DFT results

Task: estimate the GGA-PBE result for ordered Ta0.5Nb0.5O2 (Cmmm).
Answer: unit-cell volume 144.0 Å³ and number of atoms in the cell 12

Q: What does GGA-PBEsol give for SrHfO3 (R-3c)?
A: The volume of the conventional unit cell (hexagonal axes) is 406.0 Å³, the number of formula units Z is 6 and the volume per atom is 13.53 Å³.

Q: What does revPBE give for HfMoC (P3m1)?
A: The cell volume (3 atoms) is 43.06 Å³ and the volume per atom is 14.35 Å³.

Task: estimate the rev-vdW-DF2 result for AgTe2 (P-3m1).
Answer: conventional cell volume (3 atoms) 79.68 Å³

Task: estimate the GGA-PBEsol result for Sc4P2SbAsO16 (Immm).
Answer: unit cell volume 497.6 Å³, number of formula units Z 2 and volume per atom 10.37 Å³

Q: What does r²SCAN give for LaNiSn2 (Cmcm)?
A: The volume of the unit cell is 376.8 Å³, the number of atoms in the cell is 16 and the volume per atom is 23.55 Å³.

Task: estimate the PET-OMat-S (machine-learned potential) result for Li10ZnAgCu2 (C2).
Answer: cell volume (28 atoms) 434.7 Å³

Q: What does PET-MAD-S 1.6 (machine-learned potential) give for Pt2Pd10AsP (I4/mmm)?
A: The volume of the unit cell is 430.1 Å³ and the number of formula units Z is 2.

Task: estimate the HSE result for CsAuS2 (Cmcm).
Answer: conventional cell volume (Z = 4) 616.7 Å³

Q: What does r²SCAN+rVV10 give for Ba2MgSnTe5 (Cmc2_1)?
A: The conventional cell volume is 1292 Å³ and the number of atoms in the cell is 36.

Task: estimate the MACE-MPA-0 (machine-learned potential) result for BaCaZr2O6 (Amm2).
Answer: cell volume V 301.8 Å³ and number of formula units Z 2

Task: estimate the r²SCAN+rVV10 result for NaRaP (P6_3/mmc).
Answer: unit cell volume 180.8 Å³ and number of formula units Z 2

Task: estimate the PET-OMat-S (machine-learned potential) result for V2CoSi2 (Immm).
Answer: unit cell volume (Z = 2) 126.1 Å³

Task: estimate the r²SCAN+rVV10 result for SiAs4Se8 (P-1).
Answer: unit cell volume 728.3 Å³ and number of formula units Z 2

Task: estimate the r²SCAN+rVV10 result for CsYHgSe3 (Cmcm).
Answer: unit cell volume (Z = 4) 741.1 Å³ and volume per atom 30.88 Å³

Task: estimate the GGA-PBEsol result for ZrVSe4 (P2_1).
Answer: cell volume 237.9 Å³, number of atoms in the cell 12 and volume per atom 19.83 Å³